Computed values

| crystal | symmetry | case | functional | remark | result |
|---|---|---|---|---|---|
| K3Os2P3 | P21/m, #11 | - | DFT-r2SCAN | - | real permittivity ε′ at 633 nm 4.4; imaginary relative permittivity (2nk) at 633 nm 4.7 |
| Ni5V(PO4)6 | R3, #146 | - | DFT-HSE06 | - | max. abs. magnetic moment per Ni atom (within atomic spheres) 1.85 μB; max. abs. magnetic moment per O atom (within atomic spheres) 0.33 μB |
| InSbS3 | C2/m, #12 | - | r2SCAN+rVV10 | - | magnitude of CQ(Sb) 157 MHz; highest zero-field quadrupole resonance frequency of the Sb nuclei 47.0 MHz |
| La2CoNi3As4 | P-4m2 | - | r2SCAN + SOC | - | spin contribution to the magnetization 0.11 T |
| calcium chromate | I41/amd, #141 | - | DFT-HSE06 | - | calculated energy gap 3.68 eV |
| Cu3MoCl9 | Cc | - | r2SCAN+rVV10 | - | electronic DOS at the Fermi energy 0.30 per eV per atom |
| WMoRu5Ag | Amm2, #38 | (001) plane strained biaxially by +2.4% | DFT-PBEsol | - | E_strain 26.12 meV atom⁻¹; ⟨σ∥⟩ (tension positive) 12.15 GPa |
| V4AlC3 MAX phase | - | - | DFT-r2SCAN | - | rms vibrational amplitude of vanadium along a single axis at T = 0 K 0.035 Å; rms vibrational amplitude of aluminum along a single axis at T = 0 K 0.050 Å; rms vibrational amplitude of carbon along a single axis at T = 0 K 0.049 Å |
| ZrRuAu2 | P4/mmm | - | DFT-r2SCAN | - | imaginary part of the interband dielectric function at 0.5 eV 16; imaginary part of the interband dielectric function at 0.75 eV 26; imaginary part of the interband dielectric function at 1 eV 26; imaginary part of the interband dielectric function at 1.25 eV 28; imaginary part of the interband dielectric function at 1.5 eV 34; imaginary part of the interband dielectric function at 2 eV 50 |
| cubic iridium(100)/orthorhombic magnesium germanium nitride (010) junction | - | - | r2SCAN+rVV10 | - | minimum distance across the interface d_min 2.06 Å; interface dipole barrier 1.53 eV |
| ordered WSe1.5S0.5 | P-6m2, #187 | - | r2SCAN+rVV10 and r2SCAN | - | hole Fröhlich parameter αh 0.014; polaron binding energy for holes 0.46 meV; h⁺ polaron eff. mass 0.77 m_e |
| Cs2NaUCl6 | Fm-3m | Br substituting for Cl, 1 in 18 | PBEsol+SOC | doubtful: the moment doesn't fit the electron count, so bands are partly filled on this k-mesh | total magnetic moment per cell 7.769 μB; largest local spin magnetic moment μ_spin 2.473 μB; highest atom-resolved orbital moment mL in absolute value 4.392 μB |